Computed values

Tl3PO4 [P6_3, #173]; r²SCAN; average Bader volume of Tl 32.0 Å^3; average Bader volume of P 2.9 Å^3; average Bader volume of O 15.1 Å^3
U2RhC2 [I4/mmm, #139]; r²SCAN; real permittivity ε′ at 633 nm 5.5; imaginary dielectric function ε2(633 nm) 20
La2Rh6B [Fm-3m]; r²SCAN; unscreened plasma energy of the conduction electrons 5.40 eV; lowest plasmon energy 11.99 eV; plasmonic figure of merit −ε′/ε″ at 633 nm 0.03; solar-weighted absorptance of an optically thick sample 41 %; VLT (10 nm film) 27 %; average interband ε₂ between 800 and 2500 nm 30
IrPt3Si4 [Pm, #6]; r²SCAN; density of states at the Fermi level 0.22 per eV per atom
K6InTe4Cl [P6_3mc, #186]; r2SCAN+rVV10 and r2SCAN; electron polaron coupling constant α 2.13; electron polaron binding energy 38 meV; e⁻ polaron eff. mass 0.52 m_e; Fröhlich α (holes) 3.90; binding energy E_pol of a hole polaron 72 meV; effective LO phonon energy ħω_LO 17 meV
Na3Y2NpS6 [C2/m]; r2SCAN shifted to the HSE06 gap; RI at 589 nm (close to the ab-plane normal) 2.22; n(589 nm) at 27° from the b axis 2.46; refractive index at 589 nm in a direction 27° from the a axis 2.66
Li2MgBr4 [Cmmm], interstitial Mg, in the growth that favours it most; r2SCAN with HSE06 band edges (remark: further charges may be stable); energy of formation for net charge +2 with the electron chemical potential at the VBM -6.40 eV
V5MoRu2 [I4/mmm, #139]; r²SCAN; compression modulus 250 GPa
Ba2SmInTe5 [Cmc2_1, #36]; vdW-DF2; ΔHf -1.38 eV/atom
NiAu2(CN)8·8H2O [P-1, #2]; r2SCAN+rVV10; ΔE_hull 294 meV/atom; E_coh per atom 4.38 eV/atom; density 2.67 g/cm3; formation energy per atom including spin-orbit coupling -0.363 eV/atom
F-43m ZnS(100) on R-3c LaAlO3(01-12), fit 3; r2SCAN+rVV10; minimum distance across the interface d_min 1.88 Å
Sc7Ir2Te2 [Imm2, #44]; r²SCAN; number of electrons in occupied 5p states per Te atom 4.6; normalized first moment of the occupied Te 5p projected density of states about EF -4.22 eV